Computed values

Crystal; Space group; Functional; Remark; Result
orthorhombic Na3NiH5; #63; r2SCAN; -; "strongest infrared line wavenumber 1674 cm^-1; maximum IR mode intensity 2255 km/mol; combined IR intensity of all vibrational modes 7369 km/mol; highest polar LO phonon frequency 1901 cm^-1"
monoclinic ThPuBr5; #11; r2SCAN+rVV10; -; "thorium 6d density of states at the Fermi energy per eV per thorium atom 0.18; thorium 5f density of states at the Fermi energy per eV per thorium atom 0.48; plutonium 6d density of states at the Fermi energy per eV per plutonium atom 0.19; plutonium 5f density of states at the Fermi energy per eV per plutonium atom 2.59; bromine 4p density of states at the Fermi energy per eV per bromine atom 0.021"
4BS (tetrabasic lead sulfate); -; r2SCAN; -; "elastic constant C44 16.5 GPa; elastic constant C55 17.0 GPa; elastic constant C66 12.0 GPa; elastic constant C15 5.1 GPa; elastic constant C25 1.5 GPa; elastic constant C35 3.8 GPa"
amorphous 72.3GeO2·20.5Bi2O3·7.2SiO2; -; r2SCAN+rVV10; a learned potential made the glass; mass density 5.78 g/cm^3